| Crystal | Space group | Functional | Incompressibility [GPa] |
|---|---|---|---|
| Cu2CdSiSe2Te2 | C2 | HISS | 58 |
| Ti₅TaPt₂ | P-4m2 | r²SCAN | 171 |
| YFeC₂ | Cc | r²SCAN | 162 |
| TcMn2Os | P4/mmm | r²SCAN | 213 |